formula  symmetry  system  functional  remark  result
half-Heusler AsLiMg  -  free carriers (electrons)  HSE06 with spin–orbit coupling  -  maximum PF/τ at 300 K 7.3 ×10¹⁰ W/(m K² s); maximum PF/τ at 600 K 20 ×10¹⁰ W/(m K² s); maximum PF/τ at 900 K 36 ×10¹⁰ W/(m K² s)
Ca4BiNTe  Cmcm  holes  r2SCAN with spin–orbit coupling  The undoped crystal's own electrons and holes change the coefficient by 10 μV/K or more up to 10¹⁸ per cm³ at 900 K, and the second set's often at heavier doping and lower temperature too. Those values hang on the gap, and on giving electrons and holes the same relaxation time. r2SCAN usually makes a gap too narrow. HSE06 gives these bands a gap of 0.87 eV  maximum PF/τ at 300 K 3.0 ×10¹⁰ W/(m K² s); maximum PF/τ at 600 K 9.6 ×10¹⁰ W/(m K² s); maximum PF/τ at 900 K 17 ×10¹⁰ W/(m K² s)
Ni2Pd2Sb4Zr3  Pm  holes in the valence band  HSE06 with spin–orbit coupling  -  maximum PF/τ at 300 K 0.34 ×10¹⁰ W/(m K² s); maximum PF/τ at 600 K 0.10 ×10¹⁰ W/(m K² s)
hafnium titanate  P2/c  free carriers (electrons)  r2SCAN with spin–orbit coupling  -  maximum PF/τ at 300 K 16 ×10¹⁰ W/(m K² s); maximum PF/τ at 600 K 26 ×10¹⁰ W/(m K² s); maximum PF/τ at 900 K 28 ×10¹⁰ W/(m K² s)
Bi2CaO6  P4_2/mnm  free carriers (electrons)  HSE06 with spin–orbit coupling  -  maximum PF/τ at 300 K 2.1 ×10¹⁰ W/(m K² s); maximum PF/τ at 600 K 5.8 ×10¹⁰ W/(m K² s); maximum PF/τ at 900 K 11 ×10¹⁰ W/(m K² s)
CdHgS2  Pna2_1  free carriers (electrons)  r2SCAN with spin–orbit coupling  The undoped crystal's own electrons and holes change the coefficient by 10 μV/K or more up to 10¹⁸ per cm³ at 900 K, and the second set's often at heavier doping and lower temperature too. Those values hang on the gap, and on giving electrons and holes the same relaxation time. r2SCAN usually makes a gap too narrow. HSE06 gives these bands a gap of 1.33 eV  maximum PF/τ at 300 K 1.2 ×10¹⁰ W/(m K² s); maximum PF/τ at 600 K 3.2 ×10¹⁰ W/(m K² s); maximum PF/τ at 900 K 6.0 ×10¹⁰ W/(m K² s)
Ge3La4  I-43d  free carriers (electrons)  HSE06 with spin–orbit coupling  -  maximum PF/τ at 300 K 7.9 ×10¹⁰ W/(m K² s); maximum PF/τ at 600 K 26 ×10¹⁰ W/(m K² s); maximum PF/τ at 900 K 37 ×10¹⁰ W/(m K² s)